First-principles data

Q: What does DFT (PBEsol) give for alpha-iron?
A: The unit cell volume (2 atoms) is 21.59 Å³.

Task: estimate the DFT (PBEsol) result for Ti<sub>6</sub>Nb<sub>2</sub>Pd<sub>3</sub>Pt (I4mm, No. 107).
Answer: unit cell volume 377.4 Å³ and number of atoms in the cell 24

Q: What does PET-OMat-S (machine-learned potential) give for Ti2Pd3 (Cmcm)?
A: The unit cell volume is 314.4 Å³ and the number of atoms in the cell is 20.

Task: estimate the vdW-DF3-opt1 result for Al<sub>2</sub>Ga<sub>2</sub>P<sub>2</sub>BiSb (Pmm2, No. 25).
Answer: unit cell volume 201.3 Å³ and number of formula units Z 1

Task: estimate the DFT (r2SCAN) result for Zr<sub>6</sub>FeAu<sub>2</sub> (P-62m, No. 189).
Answer: unit cell volume 182.2 Å³, number of formula units Z 1 and volume per atom 20.24 Å³

Q: What does PET-OMat-S+D3(BJ) (machine-learned potential) give for 1T-tin diselenide (P-3m1, No. 164)?
A: The unit cell volume (3 atoms) is 77.12 Å³ and the volume per atom is 25.71 Å³.

Q: What does r2SCAN+rVV10+SOC give for GaBiS3 (P21/m)?
A: The unit cell volume (Z = 2) is 238.7 Å³ and the volume per atom is 23.87 Å³.

Task: estimate the PBE+D3 result for BaSnS2 (P21/c).
Answer: unit cell volume (16 atoms) 473.5 Å³

Task: estimate the DFT (r2SCAN) result for Au<sub>2</sub>ZnGa<sub>2</sub> (P6<sub>3</sub>/mmc, No. 194).
Answer: unit cell volume (10 atoms) 185.7 Å³

Q: What does r2SCAN+D3 give for delafossite CuGaO2 (R-3m)?
A: The unit cell volume (hexagonal axes, Z = 3) is 129.2 Å³.

Q: What does SOGGA give for Ta3MoC4 (Pmmm)?
A: The unit cell volume (8 atoms) is 85.66 Å³.

Task: estimate the DFT (PBEsol) result for CaNi2As2 (I4/mmm).
Answer: unit cell volume 160.6 Å³ and number of formula units Z 2

Task: estimate the DFT (r2SCAN) result for Zr7TiO4 (P3m1).
Answer: unit cell volume 187.5 Å³ and number of atoms in the cell 12

Task: estimate the DFT (PBEsol) result for WGeSi (I4mm, No. 107).
Answer: unit cell volume 84.74 Å³ and number of formula units Z 2

Task: estimate the DFT (r2SCAN) result for Hf<sub>2</sub>NbSb (Ama2, No. 40).
Answer: unit cell volume (16 atoms) 324.3 Å³

Task: estimate the PBE+D3(BJ) result for Mo<sub>3</sub>WS<sub>8</sub> (P-6m2, No. 187).
Answer: unit cell volume 207.6 Å³, number of formula units Z 1 and volume per atom 17.30 Å³

Task: estimate the MACE-MPA-0 (machine-learned potential) result for Li<sub>8</sub>SeS<sub>3</sub> (Pm-3m, No. 221).
Answer: unit cell volume 196.2 Å³ and number of atoms in the cell 12

Q: What does DFT (r2SCAN) give for Ca<sub>2</sub>MgMoO<sub>6</sub> (P2<sub>1</sub>/c, No. 14)?
A: The unit cell volume (20 atoms) is 229.8 Å³ and the volume per atom is 11.49 Å³.

Q: What does DFT (r2SCAN) give for HfZrC<sub>2</sub> (P4/mmm, No. 123)?
A: The unit cell volume is 51.12 Å³, the number of atoms in the cell is 4 and the volume per atom is 12.78 Å³.

Task: estimate the DFT (r2SCAN) result for LaZnSbO (P4/nmm, No. 129).
Answer: unit cell volume (Z = 2) 171.7 Å³

Task: estimate the DFT (r2SCAN) result for PbCd<sub>4</sub>Se<sub>5</sub> (I4/mmm, No. 139).
Answer: unit cell volume 487.1 Å³ and number of formula units Z 2

Q: What does rVV10 give for C2H6Se6 (P21/c)?
A: The unit cell volume is 515.3 Å³ and the number of formula units Z is 2.

Q: What does MACE-MPA-0 (machine-learned potential) give for W<sub>3</sub>Ta (P4<sub>2</sub>/mmc, No. 131)?
A: The unit cell volume is 134.2 Å³, the number of atoms in the cell is 8 and the volume per atom is 16.78 Å³.

Task: estimate the SevenNet-0+D3(BJ) (machine-learned potential) result for Zn<sub>2</sub>SeS (R3m, No. 160).
Answer: unit cell volume (hexagonal axes) 252.8 Å³, number of formula units Z 3 and volume per atom 21.07 Å³

Q: What does PET-MAD-S 1.6 (machine-learned potential) give for Al<sub>5</sub>As<sub>4</sub>Sb (I-4m2, No. 119)?
A: The unit cell volume is 483.3 Å³ and the number of formula units Z is 2.

Q: What does r2SCAN+rVV10 give for SnPbZrTiO6 (R3m)?
A: The unit cell volume (hexagonal axes, 30 atoms) is 401.6 Å³.

Task: estimate the PBE+D3(BJ) result for Al<sub>5</sub>P<sub>2</sub>As<sub>3</sub> (R3m, No. 160).
Answer: unit cell volume (hexagonal axes) 654.5 Å³, number of formula units Z 3 and volume per atom 21.82 Å³

Q: What does DFT (r2SCAN) give for LaPdAgIn (R3m)?
A: The unit cell volume (hexagonal axes, 12 atoms) is 282.0 Å³.

Task: estimate the r2SCANh result for MnO2 (I4/m).
Answer: unit cell volume (24 atoms) 265.2 Å³

Task: estimate the DFT (PBE) result for orthorhombic TiNiSi (Pnma).
Answer: unit cell volume 158.6 Å³ and number of atoms in the cell 12

Q: What does WC give for strontium iodide (P6<sub>3</sub>/mmc, No. 194)?
A: The unit cell volume is 218.2 Å³ and the number of atoms in the cell is 6.

Q: What does MACE-MPA-0 (machine-learned potential) give for Nb<sub>10</sub>MnRe (I4/mmm, No. 139)?
A: The unit cell volume (24 atoms) is 416.3 Å³.